Simulation summary

Compound & Symmetry & System & Theory & Remark & Result \\
\hline
AgAl5 & P-1 & - & HSE06 & - & average DOS within approximately ±0.2 eV of the Fermi level 0.275 states/eV per atom \\
MAB phase manganese aluminum boride & - & temperature: 300 K & r2SCAN & - & phonon frequency at which cumulative κ$_{lat}$ reaches 50% of the total 149 cm^-1; phonon frequency at which cumulative κ$_{lat}$ reaches 90% of the total 234 cm^-1 \\
CaLa2Ag6 & P6/mmm & (10-10) surface, 14.3 Å film & PBEsol & - & average DOS within approximately ±0.2 eV of the Fermi level 0.753 states/eV per atom \\
TiCo8 & I4/mmm & - & r2SCAN & - & bulk modulus 195 GPa \\
Eu$_{2}$Zn$_{7}$Al & P-4m2 & +1% [110] uniaxial strain & PBEsol & - & unit cell dimension a 4.196 angstrom; lattice parameter c 10.56 angstrom; theoretical density 7.040 g cm⁻³; mean distance to the closest neighbouring atom 2.631 angstrom; shortest bond length from Al to its first coordination sphere 2.549 angstrom; longest Al bond length in the first coordination shell 2.549 angstrom \\
ZrTaBSn & P3m1 & - & OFR2 & - & average DOS within approximately ±0.4 eV of the Fermi level 0.407 states/eV per atom \\
amorphous Sn$_{0.6}$In$_{0.4}$O$_{1.8}$ & - & - & r²SCAN+rVV10 & a learned potential made the glass & c$_{v}$ (harmonic, 500 K) 0.430 J/(g K); c$_{v}$ (harmonic, 600 K) 0.443 J/(g K) \\
Sn3GeSe4S4 & P1 & - & LDA & - & hole effective mass (harmonic mean over directions) 0.553 m0 \\
Y$_{4}$PtTe$_{3}$ & Cmmm & - & r²SCAN+rVV10 & - & reflectance dip wavelength 670 nm; reflectance at the dip minimum 25 % \\
CrWO$_{4}$ & Cmmm & - & r²SCAN+U & - & average Bader volume of Cr 7.8 Å³; average Bader volume of W 9.7 Å³; average Bader volume of O 11.7 Å³ \\
α-alumina & R-3c & Al vacancy neighboring Ca at the Al position & PBE0 & Ca_Al–v_Al(-1) can rearrange into a lower defect; Ca_Al–v_Al can rearrange into a lower defect & trap level E$_{t}$ − E$_{v}$ (-2/-1) 2.05 eV \\
Ti$_{8}$Al$_{2}$CN$_{5}$ & P-3m1 & Ga at the Al position, doped with 16.7% gallium & PBEsol & - & average DOS within approximately ±0.4 eV of the Fermi level 0.342 states/eV per atom \\
MgIr$_{2}$Sn$_{2}$ & P-3m1 & - & r2SCAN & - & volume 18.8 Å³ per atom \\
iron(II) bromide (FeBr$_{2}$) & C2/m & - & r²SCAN+U+rVV10 & - & theoretical smallest valence-to-conduction band separation at the same k-point 2.70 eV \\
TaNbO$_{2}$N$_{2}$ & C2/m & - & r2SCAN & - & ε(0) 39.9 \\
defect chalcopyrite zinc gallium selenide & - & electrons & HSE06 with spin–orbit coupling & - & (S²σ/τ)_max at room temperature subject to abs(S) ≥ 100 μV/K 1.7 ×10¹⁰ W/(m K² s); (S²σ/τ)_max at T = 600 K subject to abs(S) ≥ 100 μV/K 4.5 ×10¹⁰ W/(m K² s); (S²σ/τ)_max at T = 900 K subject to abs(S) ≥ 100 μV/K 12 ×10¹⁰ W/(m K² s) \\